| Crystal | Symmetry | System | measured | Functional | Remark | Result |
|---|---|---|---|---|---|---|
| MoO3 | Pna21 | self-trapped hole polaron | - | r2SCAN meta-GGA | - | E_trap 0.33 eV; height of the level above the top of the valence band 1.01 eV; strain energy of the distorted lattice 0.68 eV; hopping activation energy Ea 0.08 eV |
| BaPdIn3 | I4mm | - | - | r2SCAN meta-GGA | - | reflectance (λ = 450 nm) 45 %; reflectance (λ = 550 nm) 58 %; reflectance (λ = 633 nm) 69 %; reflectance (λ = 650 nm) 69 % |
| HfFeIrSn | F-43m | - | - | r2SCAN meta-GGA | - | Hf 5d projected DOS at the Fermi level (states/eV per Hf atom) 0.22; Fe 3d projected DOS at the Fermi level (states/eV per Fe atom) 0.77; Ir 5d projected DOS at the Fermi level (states/eV per Ir atom) 0.23; Sn 5s projected DOS at the Fermi level (states/eV per Sn atom) 0.016; Sn 5p projected DOS at the Fermi level (states/eV per Sn atom) 0.12 |
| Sc3Te4 | R3m | - | - | r²SCAN+rVV10 | - | avg. Bader vol. (Sc) 12.1 Å^3; avg. Bader vol. (Te) 41.2 Å^3 |
| K2AgSbS4 | Pnn2 | potassium antisite on the silver site, 2a site, fractional coordinates 0, 0, 0.51, growth limit where the defect forms most readily | - | r²SCAN+rVV10 with HSE06 band edges | further charges may be stable | formation energy at the VBM for charge state 0 0.59 eV |
| MnCoAl5 | P4/mmm | - | - | r²SCAN + SOC | - | MAE/V -0.13 MJ/m³; magnetic anisotropy energy (MAE) -0.084 meV per magnetic atom; net spin magnetization 0.39 T |
| AuF2 | Cmce | - | - | r²SCAN+rVV10 | - | formation energy relative to the convex hull 71 meV/atom; atomization energy per atom 2.83 eV per atom; volumetric mass density 8.77 g/cc; formation energy with SOC -0.975 eV per atom |
| HfTiO4 | P2/c | (010)-oriented surface, 2 O termination above Ti, from the bulk band edges | - | HSE06 hybrid DFT | - | surface IP 8.54 eV |
| C6H12O6 | P21 | - | - | r²SCAN+rVV10 | - | electron DOS effective mass 3.3 m0; Nc at 300 K 1.5e+20 cm^-3; gap to the next-higher conduction band 0.00 eV; effective mass of holes 6.0 m0; valence band DOS mass 7.0 m0; 300 K effective density of valence-band states NV 4.7e+20 cm^-3 |
| BaAuSn2 | Cmcm | - | - | r2SCAN meta-GGA | - | cell volume per atom 29.4 A^3/atom |
| C18H24K2O8S2 | P-1 | - | - | r²SCAN+rVV10 | - | elastic modulus c45 -1.7 GPa; elastic modulus c46 2.1 GPa; elastic modulus c56 -1.6 GPa |
| Ga3AlP4 | P-43m | - | - | r²SCAN+rVV10 | - | volumetric mass density 3.70 g/cc; E_hull (compound itself excluded from the hull) 3 meV/atom; atomization energy per atom 3.94 eV per atom |
| CoNiAs | P4/nmm | - | - | OFR2 | - | cell volume per atom 12.1 A^3/atom |
| Zr5Fe4Co | P4/mmm | - | - | r2SCAN meta-GGA | - | a-axis length 3.204 Å; length of lattice vector c 16.07 Å; volumetric mass density 7.434 g/cc; mean NN distance 2.772 Å; shortest interatomic distance d_min 2.761 Å |
| ScNiRh4Ga2 | P4/mmm | - | - | r2SCAN meta-GGA | metallic, and in good metals electrons carry most of the heat | B/G ratio 2.31; longitudinal speed of sound 5.65 km/s; transverse sound velocity 2.96 km/s; mean sound speed 3.31 km/s; θ_Debye 411 K; κ_min 1.1 W m⁻¹ K⁻¹ |
| Ba3Au2Zn2As4 | P-3m1 | - | - | r²SCAN+rVV10 | - | Zn–As nearest-neighbor distance 2.54 Å; Au–As nearest-neighbor distance 2.57 Å; Ba–As nearest-neighbor distance 3.29 Å |
| Sr8In2Si | Immm | - | - | r2SCAN meta-GGA | - | Drude plasma frequency 1.32 eV; Fermi velocity vF (rms) 3.16 ×10⁵ m/s; product of resistivity and mean free path 98.4 ×10⁻¹⁶ Ω m²; minimum plasma frequency 1.18 eV; largest principal plasma frequency 1.56 eV; ρ0λ along the best axis 74.6 ×10⁻¹⁶ Ω m² |
| BaCaSn4 | F-43m | - | - | r2SCAN meta-GGA | - | electron occupation of the 5p subshell per barium atom 6.0; Ba 5p-band center vs. EF (occupied states) -14.20 eV; electron occupation of the 5s subshell per tin atom 1.6; Sn 5s-band center vs. EF (occupied states) -6.87 eV; electron occupation of the 5p subshell per tin atom 2.9; Sn 5p-band center vs. EF (occupied states) -2.82 eV |
| Al4BSb5 | R3m | - | - | r2SCAN meta-GGA | - | cell volume per atom 27.3 A^3/atom |
| γ-P3N5 | - | evaluated at temperature T = 300 K | - | r2SCAN meta-GGA | - | 100 × F_cubic/F_harmonic at classical thermal displacements 9; four-phonon scattering as a percentage of all scattering of heat-carrying phonons 2; Wigner coherence term as a percentage of total κL 0.00 |
| Sr2PtScO6 | Fm-3m | - | - | r2SCAN meta-GGA | - | reflectance (λ = 450 nm) 13 %; reflectance (λ = 550 nm) 12 %; reflectance (λ = 633 nm) 12 %; reflectance (λ = 650 nm) 12 % |
| Hf2TaC2N | P3m1 | - | - | r2SCAN meta-GGA | - | volumetric mass density 13.54 g/cc; atomization energy per atom 7.98 eV per atom; density of states at the Fermi level 0.26 per eV per atom |
| SrZrO3/LaInxLu1−xO3 (x = 0.75) interface on a (001) Ba0.5Pb0.5SnO3 substrate | - | - | - | a dielectric-dependent hybrid + SOC | - | valence-band offset (SrZrO3 minus LaIn0.75Lu0.25O3) -0.787 eV; calculated energy gap of SrZrO3 5.927 eV; calculated energy gap of LaIn0.75Lu0.25O3 5.188 eV |
| O66.67Te33.33 glass | - | nitrogen in an interstitial position, site-averaged, EF − E_VBM = 0, N2 molecules as the reservoir | - | HSE06 hybrid DFT | this method failed its lab check; a learned potential made the glass | E_f (q = +1) 1.36 eV; E_f (q = 0) 3.16 eV; E_f (q = -1) 5.03 eV; E_f (q = -2) 7.72 eV; E_f (q = -3) 8.82 eV |
| In2Ga2As3Sb | R3m | - | - | DFT (PBEsol) | without LO-TO splitting | highest Γ-point phonon frequency 248 1/cm |
| Zr5TiZn6 | Cmmm | - | - | r2SCAN meta-GGA | - | cell volume per atom 17.8 A^3/atom |
| Ni8Zn2Sn | C2/m | - | - | r2SCAN meta-GGA | - | electron occupation of the 3d subshell per nickel atom 8.9; Ni 3d-band center vs. EF (occupied states) -1.88 eV; electron occupation of the 3d subshell per zinc atom 10; Zn 3d-band center vs. EF (occupied states) -7.42 eV; electron occupation of the 5s subshell per tin atom 1.4; Sn 5s-band center vs. EF (occupied states) -8.91 eV |
| ZnNiO2 | P4/mmm | temperature: 300, grain: 20 | - | r²SCAN+U | - | four-phonon contribution to the total scattering rate of heat-carrying phonons at 300 K (BTE, r2SCAN+U) 12.0 %; mean free path at which the normalized cumulative κph reaches 0.5 at 300 K in r²SCAN+U BTE calculations 215.7 nm |
| HfZnPN | R-3m | - | - | r2SCAN meta-GGA | - | cell volume per atom 14.9 A^3/atom |
| Pb2Cu7(AsO4)6 | P-1 | - | - | r2SCAN meta-GGA | - | elastic modulus c44 41.8 GPa; elastic modulus c55 44.7 GPa; elastic modulus c66 34.5 GPa; elastic modulus c14 2.2 GPa; elastic modulus c15 1.9 GPa; elastic modulus c16 19.2 GPa |
| K2TaNbO6 | Cm | ε_[001] = +2%, uniaxial | KTa0.5Nb0.5O3 (alloy): refractive index 2.275 (film, at 488 nm) | G0W0+BSE | - | ground-state direct-exciton binding energy 0.509 eV; index of refraction n at a wavelength of 589 nm accounting for electron-hole attraction 2.321 |
| Nb2Cr3Al | R-3m | - | - | r2SCAN meta-GGA | - | maximum phonon energy 61 meV |